Simulation summary

Formula & Space group & Theory & Remark & Result \\
\hline
Au9 Nb2 Ti1 & P$\bar{3}$m1 & r2SCAN & doubtful: two programs disagree under PBEsol; another spin order may be lower & total magnetic moment per formula unit 7.54 μB \\
YFeSi & P4/nmm & revTPSS & - & total magnetic moment 0.00 μB per formula unit \\
Mg1 V1 Zn6 & P4/mmm & r2SCAN & - & magnetic moment 0.00 μB/formula unit \\
vanadia (V$_{2}$O$_{5}$) & P4/n & r²SCAN+U & - & magnetic moment per formula unit 0.00 μB \\
magnesium fluorotitanate (MgTiF$_{6}$) & R$\bar{3}$ & r²SCAN+U+rVV10 & - & total spin moment 0.00 μB/formula unit \\
Lu1 S8 Tl1 Zr3 & R$\bar{3}$m & r²SCAN+rVV10 & - & magnetic moment 0.00 μB per formula unit \\
Ba2 Pt1 Sn6 & P$\bar{3}$m1 & r2SCAN & - & net magnetic moment 0.00 μB per formula unit \\
Li1 Mn1 N2 & Pna2$_{1}$ & r2SCAN & the magnetic order is undecided & magnetic moment 0.00 μB/formula unit \\
Pd2Fe3Ni2 & R3m & PBEsol & another spin order may be lower & total spin moment per formula unit 10.18 μB \\
Cu2 Na1 Nb1 S4 & Ama2 & r2SCAN & - & net moment per formula unit 0.00 μB \\
Co1 Mn1 Te1 & F$\bar{4}$3m & r2SCAN & - & magnetic moment 4.00 μB per formula unit \\
B2 Co3 Y1 & P6/mmm & PBE & - & total spin moment 0.00 μB per formula unit \\
Se1 Si1 Te1 & C2/c & r²SCAN+rVV10 & - & magnetic moment per formula unit 0.00 μB \\
O8 P2 Pt1 Rb1 & P$\bar{3}$ & r2SCAN & - & magnetic moment per formula unit 1.00 μB \\
As2 Hg2 P1 Sb1 & P2$_{1}$ & r2SCAN & - & magnetic moment per formula unit 0.00 μB \\
O6 Ti1 V2 & Pnnm & r²SCAN+U & - & magnetic moment per formula unit 0.00 μB \\
CoNiCu & P3m1 & PBE & other calculations of this phase find no net moment & total magnetic moment 2.20 μB per formula unit \\
Al3 Ge4 Tb2 & Cmce & r2SCAN & 4f moments left out & net moment per formula unit 0.00 μB \\
Bi2 Li1 & Fm$\bar{3}$m & r²SCAN+rVV10 & - & net magnetic moment 0.00 μB/formula unit \\
La2 O5 Pt2 & P4$_{2}$/m & r2SCAN & - & magnetic moment 0.00 μB per formula unit \\
Ag2 Hg1 I2 S1 & Cmc2$_{1}$ & r²SCAN+rVV10 & - & magnetic moment per formula unit 0.00 μB \\
Co1 P2 Ru4 Si1 & Pbam & PBE & - & total magnetic moment 0.00 μB per formula unit \\
F6 Ir1 Na1 & R$\bar{3}$m & r2SCAN & another spin order may be lower & magnetic moment 2.0 μB/formula unit \\
TaI3Br & C2 & r²SCAN+rVV10 & - & total magnetic moment 0.00 μB per formula unit \\